DFT results

| crystal | space group | system | method | remark | mean electronic relative permittivity | long-wavelength refractive index (mean over directions) | measured |
|---|---|---|---|---|---|---|---|
| SrAl2Te4 | P4/nbm | ε_biax = -3% in the (110) plane, all other strains zero | PBEsol | doubtful | 8.521 | 2.919 | - |
| Ga4SiGeTe2 | I-4 | - | r²SCAN | doubtful | 12.96 | 3.599 | - |
| bixbyite In2O3 | Ia-3 | under biaxial strain of +3% in the (111) plane | r2SCAN+D3(BJ) | - | 4.444 | 2.108 | unstrained In2O3 (Ia-3): electronic permittivity = 4.5; unstrained In2O3 (cubic, Ia-3): refractive index = 2.093 (at 589 nm) |
| FrAu2CuS2 | C2/m | - | r2SCAN+D3(BJ) | - | 4.965 | 2.228 | - |
| In2Te5 | I4/m | - | PBEsol | doubtful | 16.23 | 4.028 | - |